First-principles data

compound	symmetry	system	theory	frequency below which heat is carried in 100 nm grains (50%) [cm-1]	frequency below which heat is carried in 100 nm grains (90%) [cm-1]
Na4NiO6Te	P-1	absolute temperature 300 K	r²SCAN+U	87	246
CSeY2	R3m	absolute temperature 300 K	r2SCAN	110	184
SrAlH5	Pbcm	at 300 K	r2SCAN	71	485
Mg2P4SiSn	I-4	absolute temperature 600 K	r2SCAN	70	202
HgMgS4Zn2	I-42m	absolute temperature 300 K	r2SCAN	72	135
Ag3P7Sn	P21/m	absolute temperature 300 K	r2SCAN	42	140
MgMoO6Sr2	P21/c	absolute temperature 300 K	r2SCAN	105	370
B4BiMn3O12	C2	absolute temperature 300 K	r²SCAN+U	100	347